DFT results

DFT (r2SCAN) predicts that cubic ScRh4In3 (space group Im-3m, No. 229) has a phonon-limited resistivity at 300 K along the best direction in r2SCAN of 16.99 μΩ cm, a ratio of the highest to the lowest resistivity by direction in r2SCAN of 1, a phonon-limited resistivity at 77 K by Ziman's formula in r2SCAN of 2.90 μΩ cm, a rise of the phonon-limited resistivity with temperature at 300 K in r2SCAN of 0.36 % per K, a Drude lifetime of the electrons at 300 K of 26.0 fs and a plasma energy in r2SCAN of 3.32 eV.